Simulation summary

r²SCAN+rVV10 run on Sr₂Sb₂Se₅ (space group Ima2) finished: energy above hull (E_hull) = 122 meV atom⁻¹, cohesive energy per atom = 3.66 eV atom⁻¹, volumetric mass density = 4.83 g/cm³, ΔH_f (incl. SOC) = -1.105 eV atom⁻¹
DFT-r2SCAN run on UAcN₃ (space group Pm-3m) finished: energy above hull (E_hull) = 52 meV atom⁻¹, cohesive energy per atom = 6.28 eV atom⁻¹, volumetric mass density = 10.53 g/cm³, ΔH_f (incl. SOC) = -1.645 eV atom⁻¹
r²SCAN+rVV10 run on C₁₀H₇F₂N₃O (space group P-1) finished: energy above hull (E_hull) = 338 meV atom⁻¹, cohesive energy per atom = 5.12 eV atom⁻¹, volumetric mass density = 1.65 g/cm³
r²SCAN+rVV10 run on Y₂DyK₃S₆ (space group C2/m) (remark: 4f levels left out) finished: energy above hull (E_hull) = 0.0 meV atom⁻¹, volumetric mass density = 3.53 g/cm³